First-principles data

MgBr₂ in #164 was studied in rVV10, where its ΔE_f equals -1.5 eV/atom. In experiments on it, the formation enthalpy is -524.3 kJ/mol (hexagonal, 298 K). CdRhH6 in R-3 was studied in MS0 (remark: doubtful: it includes the strain energy of another functional's geometry), where its ΔE_f equals 0.3 eV/atom. ordered Ga₀.₇₅Al₀.₂₅P₀.₂₅As₀.₇₅ in #156 was studied in HSE (remark: doubtful: it includes the strain energy of another functional's geometry), where its ΔE_f equals -0.5 eV/atom. Cs₂TiO₈P₂ in #62 was studied in r²SCAN, where its ΔE_f equals -2.7 eV/atom. Within r²SCAN+rVV10, C3H12F3N in Pnma is found to have a ΔE_f of -0.7 eV/atom. Within GGA-PBEsol, LiO₂ in #61 is found to have a ΔE_f of -1.0 eV/atom. NaSr2InCl8 in P2/m was studied in r²SCAN+rVV10, where its ΔE_f equals -2.2 eV/atom. Within r²SCAN, CoTa₈Si₃ in #124 is found to have a ΔE_f of -0.5 eV/atom.